Q: What does r2SCAN + SOC give for TlErS2 [R-3m]?
A: The intrinsic S at T = 900 K (DOS scattering model) is 822 μV/K.

Q: What does r2SCAN + SOC give for tetragonal indium aluminum selenide (InAlSe2) [I4/mcm, #140] (remark: The undoped crystal's own electrons and holes change the coefficient by 10 μV/K or more up to 10²¹ per cm³ at 300 K, up to 10²¹ at 600 K and up to 10²¹ at 900 K, and the second set's often at heavier doping and lower temperature too. Those values, of which some even have their sign reversed, hang on the overlap, and on giving electrons and holes the same relaxation time. r2SCAN can close a real gap. HSE06 gives these bands no gap)?
A: The intrinsic S at T = 300 K (DOS scattering model) is -20 μV/K, the intrinsic S at T = 600 K (DOS scattering model) is -47 μV/K and the intrinsic S at T = 900 K (DOS scattering model) is -63 μV/K.